First-principles data

Task: estimate the DFT-PBEsol result for Mg5SeTe4 (I-4m2).
Answer: unit cell volume 636.1 Å³, number of formula units Z 2 and volume per atom 31.81 Å³

Task: estimate the DFT-r2SCAN result for orthorhombic Li2SiO3 (dilithium metasilicate) (Cmc21).
Answer: unit cell volume 234.5 Å³ and number of atoms in the cell 24